Within PBEsol, Nb3HfSi2Sn2 in P-6m2, No. 187 is found to have a mean density of states in a window of roughly ±0.4 eV centred on E_F of 0.482 states/eV per atom.